Calculated properties

magnesium zirconium trioxide (MgZrO3) (R-3c, #167) by DFT-HSE06 => unit cell volume (hexagonal axes) 359.2 Å³, number of formula units Z 6
CuC6O4N6H4 (C2/m, #12) by r2SCAN+rVV10 => unit cell volume 981.1 Å³, number of atoms in the cell 84, volume per atom 11.68 Å³
CaInAlO4 (R3m) by MACE-MPA-0 (machine-learned potential) => unit cell volume (hexagonal axes) 273.3 Å³, number of atoms in the cell 21
Mg4PbTeS2Se2 (Cm, #8) by DFT-r2SCAN => unit cell volume 453.9 Å³, number of atoms in the cell 20